Calculated properties

When InAl4P3As2 [Imm2] is calculated with LDA, the cell volume V is 436.2 Å³ and the number of formula units Z is 2.

When BeSnSi<sub>2</sub>As<sub>4</sub> [I-4, tetragonal] is calculated with GGA-PBEsol, the cell volume V is 353.0 Å³, the number of formula units Z is 2 and the volume per atom is 22.07 Å³.

We ran GGA-PBEsol on Hg4S3Te [Pm] and found that its cell volume V is 219.8 Å³ and its number of formula units Z is 1.

When orthorhombic LaCu<sub>6</sub> is calculated with r²SCAN, the cell volume V (Z = 4) is 416.9 Å³ and the volume per atom is 14.89 Å³.

We ran PET-OMat-S (machine-learned potential) on ordered Hf<sub>0.5</sub>Ti<sub>0.5</sub>O<sub>2</sub> [P2<sub>1</sub>/m, monoclinic] and found that its cell volume V is 226.7 Å³ and its number of atoms in the cell is 12.

We ran r²SCAN+U on La2MgMnO6 [R-3] and found that its cell volume V (hexagonal axes) is 350.1 Å³ and its number of formula units Z is 3.

We ran r²SCAN+rVV10 on Bi<sub>2</sub>FeTe<sub>5</sub> [Pm, monoclinic] and found that its cell volume V is 559.2 Å³, its number of formula units Z is 2 and its volume per atom is 34.95 Å³.

We ran r²SCAN on alpha-P3N5 [C2/c] and found that its cell volume V is 394.2 Å³ and its number of formula units Z is 4.

We ran r²SCAN+SOC on PdPtAgGa [I4/mmm] and found that its cell volume V is 244.5 Å³ and its number of atoms in the cell is 16.

When GaS [R-3m] is calculated with r²SCAN+D3(BJ), the cell volume V (hexagonal axes, 12 atoms) is 258.0 Å³.

We ran GGA-PBEsol on Ca<sub>5</sub>MgTe<sub>4</sub>S<sub>2</sub> [C2/m, monoclinic] and found that its cell volume V (24 atoms) is 661.2 Å³ and its volume per atom is 27.55 Å³.

When Hg<sub>3</sub>Sb<sub>2</sub>Cl<sub>2</sub> [P-1, triclinic] is calculated with LDA, the cell volume V is 217.5 Å³ and the number of atoms in the cell is 7.